Calculated properties

SnTbNaCl$_{6}$ (P$\bar{3}$1c); r²SCAN+rVV10 (remark: 4f levels left out); calculated E$_{g}$: 3.49 eV